When a (11-1)-oriented surface of Rb2GeS3 (space group C2/m) (Rb termination above S, from the bulk band edges) is calculated with r2SCAN+rVV10, the surface electron affinity (EA) is 2.18 eV.